{"compound": "BaSrAl4O8", "space_group": "Imm2", "method": "r²SCAN", "highest linear electro-optical (Pockels) coefficient [pm/V]": 0.84, "max. electro-optic FOM (n³r) [pm/V]": 4.03, "largest n³r divided by the dielectric constant along the field [pm/V]": 0.40}
{"compound": "Cd3Zn2TeSe4", "space_group": "Imm2", "method": "r2SCAN and r2SCAN+rVV10", "highest linear electro-optical (Pockels) coefficient [pm/V]": 4.07, "max. electro-optic FOM (n³r) [pm/V]": 74.0, "largest n³r divided by the dielectric constant along the field [pm/V]": 7.25}
{"compound": "MgGa2S4", "space_group": "I-4", "method": "r²SCAN", "highest linear electro-optical (Pockels) coefficient [pm/V]": 2.40, "max. electro-optic FOM (n³r) [pm/V]": 25.5, "largest n³r divided by the dielectric constant along the field [pm/V]": 3.34}
{"compound": "CaYAsSe", "space_group": "R3m", "method": "r2SCAN and r2SCAN+rVV10", "highest linear electro-optical (Pockels) coefficient [pm/V]": 1.83, "max. electro-optic FOM (n³r) [pm/V]": 46.4, "largest n³r divided by the dielectric constant along the field [pm/V]": 2.86}
{"compound": "La2WO6", "space_group": "P212121", "method": "r²SCAN", "highest linear electro-optical (Pockels) coefficient [pm/V]": 0.23, "max. electro-optic FOM (n³r) [pm/V]": 2.09, "largest n³r divided by the dielectric constant along the field [pm/V]": 0.09}
{"compound": "Ag2WS4", "space_group": "P-42m", "method": "r2SCAN and r2SCAN+rVV10", "highest linear electro-optical (Pockels) coefficient [pm/V]": 0.70, "max. electro-optic FOM (n³r) [pm/V]": 7.45, "largest n³r divided by the dielectric constant along the field [pm/V]": 1.34}
{"compound": "AlSbO4", "space_group": "I41md", "method": "r²SCAN", "highest linear electro-optical (Pockels) coefficient [pm/V]": 0.29, "max. electro-optic FOM (n³r) [pm/V]": 2.01, "largest n³r divided by the dielectric constant along the field [pm/V]": 0.23}
{"compound": "BiAlSe3", "space_group": "Ama2", "method": "r2SCAN and r2SCAN+rVV10", "highest linear electro-optical (Pockels) coefficient [pm/V]": 3.56, "max. electro-optic FOM (n³r) [pm/V]": 65.8, "largest n³r divided by the dielectric constant along the field [pm/V]": 7.47}
{"compound": "Sc3AlO6", "space_group": "Cmc21", "method": "r²SCAN", "highest linear electro-optical (Pockels) coefficient [pm/V]": 1.89, "max. electro-optic FOM (n³r) [pm/V]": 16.3, "largest n³r divided by the dielectric constant along the field [pm/V]": 1.02}
{"compound": "Ge3Si13", "space_group": "P1", "method": "r²SCAN", "highest linear electro-optical (Pockels) coefficient [pm/V]": 0.02, "max. electro-optic FOM (n³r) [pm/V]": 0.90, "largest n³r divided by the dielectric constant along the field [pm/V]": 0.07}
{"compound": "CaBi2PdO6", "space_group": "R3", "method": "r²SCAN", "highest linear electro-optical (Pockels) coefficient [pm/V]": 18.6, "max. electro-optic FOM (n³r) [pm/V]": 328, "largest n³r divided by the dielectric constant along the field [pm/V]": 8.57}
{"compound": "Y2AgAuO4", "space_group": "P-6m2", "method": "r²SCAN", "highest linear electro-optical (Pockels) coefficient [pm/V]": 0.19, "max. electro-optic FOM (n³r) [pm/V]": 2.11, "largest n³r divided by the dielectric constant along the field [pm/V]": 0.19}
{"compound": "cubic ZrW2O8", "space_group": "P213", "method": "r²SCAN", "highest linear electro-optical (Pockels) coefficient [pm/V]": 0.57, "max. electro-optic FOM (n³r) [pm/V]": 3.54, "largest n³r divided by the dielectric constant along the field [pm/V]": 0.31, "refractive index": 1.84}
{"compound": "Zn2P2S7", "space_group": "C2", "method": "r²SCAN", "highest linear electro-optical (Pockels) coefficient [pm/V]": 4.93, "max. electro-optic FOM (n³r) [pm/V]": 58.4, "largest n³r divided by the dielectric constant along the field [pm/V]": 7.67}
{"compound": "GeTe2", "space_group": "I-42d", "method": "r2SCAN and r2SCAN+rVV10", "highest linear electro-optical (Pockels) coefficient [pm/V]": 16.3, "max. electro-optic FOM (n³r) [pm/V]": 594, "largest n³r divided by the dielectric constant along the field [pm/V]": 39.1}
{"compound": "MgCd4S5", "space_group": "I-4", "method": "r2SCAN and r2SCAN+rVV10", "highest linear electro-optical (Pockels) coefficient [pm/V]": 2.97, "max. electro-optic FOM (n³r) [pm/V]": 33.5, "largest n³r divided by the dielectric constant along the field [pm/V]": 4.07}
{"compound": "Sr2MgP2", "space_group": "Cmc21", "method": "r2SCAN and r2SCAN+rVV10", "highest linear electro-optical (Pockels) coefficient [pm/V]": 1.52, "max. electro-optic FOM (n³r) [pm/V]": 26.5, "largest n³r divided by the dielectric constant along the field [pm/V]": 1.98}
{"compound": "RbBe2B2O4(BO3)", "space_group": "Pmn21", "method": "r²SCAN", "highest linear electro-optical (Pockels) coefficient [pm/V]": 0.62, "max. electro-optic FOM (n³r) [pm/V]": 2.16, "largest n³r divided by the dielectric constant along the field [pm/V]": 0.42}
{"compound": "3R-MoSeS", "method": "r2SCAN and r2SCAN+rVV10", "highest linear electro-optical (Pockels) coefficient [pm/V]": 3.56, "max. electro-optic FOM (n³r) [pm/V]": 59.1, "largest n³r divided by the dielectric constant along the field [pm/V]": 9.00}
{"compound": "ScAsO3", "space_group": "R3m", "method": "r²SCAN", "highest linear electro-optical (Pockels) coefficient [pm/V]": 6.08, "max. electro-optic FOM (n³r) [pm/V]": 40.8, "largest n³r divided by the dielectric constant along the field [pm/V]": 5.50}
{"compound": "MgZn3O4", "space_group": "Pmn21", "method": "r²SCAN", "highest linear electro-optical (Pockels) coefficient [pm/V]": 3.42, "max. electro-optic FOM (n³r) [pm/V]": 25.5, "largest n³r divided by the dielectric constant along the field [pm/V]": 3.00}
{"compound": "K2SrP4O12", "space_group": "I-4", "method": "r²SCAN", "highest linear electro-optical (Pockels) coefficient [pm/V]": 0.94, "max. electro-optic FOM (n³r) [pm/V]": 3.35, "largest n³r divided by the dielectric constant along the field [pm/V]": 0.56}